| Formula | Symmetry | Theory | Average distance from the Ni site to its 12 nearest neighbors [Å] |
|---|---|---|---|
| Au6CoMnNi | Cm | r2SCAN | 2.774 |